DFT results

| crystal | symmetry | method | result |
|---|---|---|---|
| SnBa2Te3 | C2/c, monoclinic | MACE-MPA-0 (machine-learned potential) | unit cell volume (Z = 4) 992.1 Å³; volume per atom 41.34 Å³ |
| AgCoVNb5 | Pmm2, orthorhombic | DFT (PBEsol) | cell volume V (Z = 1) 128.1 Å³; volume per atom 16.01 Å³ |
| BiInCs2I6 | Fm-3m, cubic | DFT (PBEsol) | unit-cell volume 1896 Å³; number of atoms in the cell 40 |
| Ga3MnAs4 | I-42m, tetragonal | DFT (PBE) | conventional cell volume 377.4 Å³; number of atoms in the cell 16; volume per atom 23.59 Å³ |